MgTiTeO6 [P42nm]; PBE0; conventional cell volume (18 atoms): 192.8 Å³